DFT results

Ge₂SeI₂ (space group R-3m) was studied in HSE06, where its theoretical least direct gap equals 1.45 eV, its theoretical band gap with spin-orbit coupling equals 1.36 eV and its theoretical least direct gap with spin-orbit coupling equals 1.36 eV. NaHgBrF₂ (space group P2₁/m) was studied in HSE06, where its theoretical least direct gap equals 3.61 eV, its theoretical band gap with spin-orbit coupling equals 3.44 eV and its theoretical least direct gap with spin-orbit coupling equals 3.47 eV. Within HSE06, Cs₂VW₃O₁₂ (space group R-3m) is found to have a theoretical least direct gap of 2.40 eV and a theoretical band gap with spin-orbit coupling of 2.18 eV. Rb2NbI4Cl2 (space group C2/m) was studied in HSE06, where its theoretical least direct gap equals 1.72 eV. CeHCl₂ (space group P6₃/mmc) was studied in HSE06, where its theoretical least direct gap equals 4.27 eV. RbKSeO₃ (space group P-3m1) was studied in HSE06, where its theoretical least direct gap equals 5.94 eV. Within HSE06, K₂Mg₃GeAs₄ (space group C222) is found to have a theoretical least direct gap of 1.48 eV and a theoretical band gap with spin-orbit coupling of 1.09 eV. Within HSE06, Li₃LuAt₆ (space group C2) is found to have a theoretical least direct gap of 3.73 eV. CsTlRuBr₆ (space group P312) was studied in HSE06, where its theoretical least direct gap equals 1.42 eV, its theoretical band gap with spin-orbit coupling equals 1.21 eV and its theoretical least direct gap with spin-orbit coupling equals 1.28 eV. Within HSE06, CuSbBO5 (space group C2/c) is found to have a theoretical least direct gap of 3.69 eV and a theoretical band gap with spin-orbit coupling of 3.60 eV. NaCdPSe₄ (space group I-4) was studied in HSE06, where its theoretical least direct gap equals 3.23 eV and its theoretical band gap with spin-orbit coupling equals 2.95 eV. Within HSE06, Cs3PdBr5 (space group P4/mbm) is found to have a theoretical least direct gap of 2.94 eV and a theoretical band gap with spin-orbit coupling of 2.80 eV.